Simulation summary

compound; symmetry; case; functional; frequency of the lowest Γ-point optical mode (negative values denote imaginary frequencies) [cm⁻¹]; mean clamped-ion dielectric constant; static refractive index n(0) averaged over directions; optical anisotropy Δn (ne − no)
Be3ZnS2Se2; R3m, rhombohedral; biaxially strained by -4.5% in the (0001) plane, cell otherwise fixed; PBEsol; 53.65; 6.237; 2.497; 0.061